With r2SCAN+DMFT at 600 K with a fixed double counting, paramagnetic, we obtain for CoNiSi4 (cobalt nickel silicide) (space group #166) a DMFT bandgap Eg in the PM phase of 0.0 eV, a m*/m_band (DMFT) of 1.00, a γ per formula unit (DMFT) of 2.3 mJ/(mol K²), a largest DMFT instantaneous on-site magnetic moment (z component) of 1.24 μB and a largest screened local moment along one axis from paramagnetic DMFT of 0.00 μB. Calculations on Ac4AgO7 (actinium silver oxide) (space group #12) with r2SCAN yield an interband ε2 at 0.5 eV of 0.00, an interband ε2 at 0.75 eV of 0.00, an interband ε2 at 1 eV of 0.00, an interband ε2 at 1.25 eV of 0.00, an interband ε2 at 1.5 eV of 0.10 and an interband ε2 at 2 eV of 0.44. With r2SCAN+U, we obtain for VO2 (space group P4/ncc) an average phonon frequency of the V atoms of 334 cm^-1 and an average phonon frequency of the O atoms of 444 cm^-1. Calculations on intermetallic MgIrIn4 (space group #140) with r2SCAN yield a density of states at the Fermi energy of 0.40 per eV per atom.